CaGa2As2 (R-3m, No. 166); r²SCAN; bulk modulus: 62 GPa